Computed values

| crystal | symmetry | theory | electron MFP at 300 K from r²SCAN [nm] |
|---|---|---|---|
| NaIn3 | Pm-3m | phonons alone in r²SCAN, at 300 K | 7.8 |